Calculated properties

PBEsol gives trigonal Sn$_{3}$N$_{4}$ (space group P31c, no. 159) a unit cell volume of 472.9 Å³, a number of formula units Z of 4 and a volume per atom of 16.89 Å³.

r2SCAN predicts that orthorhombic CuLaCaS$_{3}$ (space group Pnma, no. 62) has a unit cell volume of 510.7 Å³ and a number of atoms in the cell of 24.

r2SCAN+rVV10 predicts that orthorhombic RbIF$_{2}$ (space group Pnnm, no. 58) has a unit cell volume of 202.1 Å³, a number of formula units Z of 2 and a volume per atom of 25.26 Å³.

PBEsol gives Sc2BC2 (space group I4/mmm) a unit cell volume of 115.3 Å³ and a number of atoms in the cell of 10.

r2SCAN predicts that monoclinic HfB$_{4}$O$_{8}$ (space group C2/c, no. 15) has a unit cell volume (52 atoms) of 420.2 Å³.

r2SCAN predicts that cubic PtTbSb (space group F$\bar{4}$3m, no. 216) has a unit cell volume of 287.4 Å³, a number of formula units Z of 4 and a volume per atom of 23.95 Å³.

r2SCAN gives Lu17Al6MoO36 (space group P1) a unit cell volume (60 atoms) of 737.4 Å³.

LDA gives cubic ordered Ba$_{0.75}$Sr$_{0.25}$Cl$_{2}$ (space group Pm$\bar{3}$m, no. 221) a unit cell volume of 352.0 Å³, a number of atoms in the cell of 12 and a volume per atom of 29.33 Å³.